formula, symmetry, theory, spin magnetisation [T], experiment
hexagonal Zr6MnSe2, P-62m, r2SCAN + SOC, 0.13, -
orthorhombic CrFe2C, Pnma, r2SCAN + SOC, 0.59, -
monoclinic Zr2Fe2Ni5, C2/m, r2SCAN + SOC, 0.59, -
CaCr2S4, Imma, r2SCAN + SOC, 0.51, -
hexagonal FePt2, P-62m, r2SCAN + SOC, 1.06, -
hexagonal NbMnB4, P6/mmm, r2SCAN + SOC, 0.63, -
tetragonal TiV4Ru5, P4/mmm, r2SCAN + SOC, 0.27, -
KSrVF6, P-31c, r2SCAN + SOC, 0.15, -
monoclinic MgNi11, C2/m, r2SCAN + SOC, 0.64, -
tetragonal Y2CoNi3P4, P-4m2, r2SCAN + SOC, 0.13, -
tetragonal YHfCo2, P4/mmm, r2SCAN + SOC, 0.23, -
orthorhombic Rb2CuBrCl3, Aea2, r2SCAN + SOC, 0.06, -
tetragonal Mg4NiRh5, P4/mmm, r2SCAN + SOC, 0.18, -
monoclinic CrSnO4, C2/m, r2SCAN + SOC, 0.36, -
triclinic CsSn2VBr8, P-1, r2SCAN + SOC, 0.06, -
tetragonal Pd9PtCu2, P4/mmm, r2SCAN + SOC, 0.19, -
cubic NbFe2Ru, F-43m, r2SCAN + SOC, 1.07, -
rhombohedral KTl2V3F12, R-3m, r2SCAN + SOC, 0.25, -
TlGeVBr6, P312, r2SCAN + SOC, 0.08, -
monoclinic NiPd2Pt6, C2/m, r2SCAN + SOC, 0.29, -
orthorhombic Fe3Co, Cmmm, r2SCAN + SOC, 2.50, Fe3Co (phase not stated): saturation magnetisation = 2.504 T (298 K)
ScFeAl, Amm2, r2SCAN + SOC, 0.41, -
tetragonal Mn2Ni9Te, P4/mmm, r2SCAN + SOC, 1.04, -
Pd3PtAg, C2/m, r2SCAN + SOC, 0.17, -